Li3BN2 (space group I4/mmm) by r²SCAN+rVV10 -> M_tot 0.00 μB per formula unit
GaInAg2Se4 (space group I-4) by r²SCAN+rVV10 -> magnetic moment 0.00 μB per formula unit
Cu3BiS8 (space group R-3) by r²SCAN+rVV10 -> net moment per formula unit 0.00 μB
AlFeCu2O5 (space group P1) by r²SCAN+U -> magnetic moment per formula unit 0.00 μB
SnCu4Te4 (space group P-3m1) by r²SCAN+rVV10 -> total magnetic moment 0.00 μB per formula unit
Bi2FeY6 (space group P-62m) by HSE06 -> total magnetic moment 0.85 μB per formula unit
ZrReMn (space group Imma) by r2SCAN -> magnetic moment 0.00 μB per formula unit
AlVO3 (space group P21/m) by HISS (remark: not the ground state) -> total magnetic moment per formula unit 2.0 μB
CrCuCs2S4 (space group C2/c) by r²SCAN+rVV10 -> total spin moment 0.00 μB/formula unit
Pd6Ba2Si (space group P-3m1) by r2SCAN -> magnetic moment 0.00 μB/formula unit
rock salt EuTe (space group Fm-3m) by r²SCANh (remark: in its own antiferromagnetic order) -> magnetic moment per formula unit 0.00 μB
MoNbAs2S4 (space group P21/c) by PBEsol -> magnetic moment per formula unit 0.00 μB